crystal; space group; theory; result
TiTaNbC3; P4mm; DFT-PBEsol; "unit cell volume 127.9 Å³; number of formula units Z 2"
BaPb(BO3)2; R-3; DFT-r2SCAN; "unit cell volume (hexagonal axes) 411.9 Å³; number of formula units Z 3"
Sr4Au3Zn; Pmm2; DFT-r2SCAN; unit cell volume (Z = 1) 238.9 Å³
Y3As2; R-3m; vdW-DF3-opt1; "unit cell volume (hexagonal axes) 403.8 Å³; number of atoms in the cell 15"
NaZnAs; P4/nmm; DFT-PBE; unit cell volume (6 atoms) 125.1 Å³
K2ZnSiSe4; I-42m; r2SCAN+rVV10; "unit cell volume (Z = 2) 403.0 Å³; volume per atom 25.19 Å³"
Sr2TiRuO6; I4/m; DFT-r2SCAN; "unit cell volume 239.8 Å³; number of formula units Z 2"
La2Zr2O7 pyrochlore; -; rVV10; "unit cell volume 1297 Å³; number of atoms in the cell 88"
Rb4WSeO6; P3; DFT (LDA); unit cell volume (Z = 1) 256.0 Å³
VOBr3; Aem2; vdW-DF3-opt1; "unit cell volume (20 atoms) 587.2 Å³; volume per atom 29.36 Å³"
LiNbTeO5; P2_1; DFT-r2SCAN; "unit cell volume (Z = 2) 219.4 Å³; volume per atom 13.71 Å³"
MgGa2SnN4; Pmm2; PET-MAD-S 1.6 (machine-learned potential); "unit cell volume 101.6 Å³; number of formula units Z 1"
GaAl3AsSb3; P3m1; HISS+SOC; "unit cell volume (8 atoms) 218.9 Å³; volume per atom 27.36 Å³"
LuScGe2; Pm; DFT-PBEsol; "unit cell volume 78.11 Å³; number of atoms in the cell 4"
Mg4SnS5; Immm; DFT-HSE06; unit cell volume (Z = 2) 382.6 Å³
AgAuAl2S4; I-4; N12; "unit cell volume 327.0 Å³; number of formula units Z 2"
PbCl2-type ThS2; Pnma; DFT-PBE; unit cell volume (12 atoms) 271.2 Å³
Ag2ZnBr2Cl2; Pmn2_1; r2SCAN+rVV10; "unit cell volume 363.3 Å³; number of formula units Z 2"
RaInO3; Pm-3m; DFT-r2SCAN; "unit cell volume (Z = 1) 78.25 Å³; volume per atom 15.65 Å³"
Ca2Co3Ag; R-3m; DFT-PBEsol; unit cell volume (hexagonal axes, 18 atoms) 293.2 Å³
YAs; I4/mmm; SevenNet-l3i5 (machine-learned potential); unit cell volume (Z = 2) 99.50 Å³
Hf5NbRu6; Immm; DFT-PBEsol; "unit cell volume (Z = 2) 391.8 Å³; volume per atom 16.32 Å³"
Mg3TlInGa3; C2; DFT-PBEsol; "unit cell volume 331.0 Å³; number of atoms in the cell 16"
Tl2CdGeSe4; I-42m; PET-OMAD-S (machine-learned potential); "unit cell volume 420.5 Å³; number of atoms in the cell 16"